First-principles data

- ZnGa3 in P4/mmm, +0.5% uniaxial strain along [110]: r2SCAN (remark: doubtful) ΔE vs. the undeformed cell 0.151 meV/atom
- tetragonal BaGaAlSe₄ in P4/nbm, -0.75% (001) biaxial strain: PBEsol ΔE vs. the undeformed cell 0.798 meV/atom, mean biaxial stress (tension positive) -0.466 GPa